First-principles data

## B$_{2}$NP (space group #187)
rev-vdW-DF2 results
isotropic shear modulus μ (Hill approximation): 43.59 GPa
VRH Young's modulus: 112.7 GPa
elastic stiffness constant C$_{11}$: 438.2 GPa
elastic stiffness constant C$_{12}$: 229.3 GPa
elastic stiffness constant C$_{13}$: -0.06 GPa
elastic stiffness constant C$_{33}$: 32.32 GPa

## Ta$_{2}$MoN$_{3}$ (space group #174)
MACE-MPA-0 (machine-learned potential) results
isotropic shear modulus μ (Hill approximation): 68.51 GPa
VRH Young's modulus: 190.6 GPa
elastic stiffness constant C$_{11}$: 380.2 GPa
elastic stiffness constant C$_{12}$: 297.6 GPa
elastic stiffness constant C$_{13}$: 205.4 GPa
elastic stiffness constant C$_{33}$: 447.1 GPa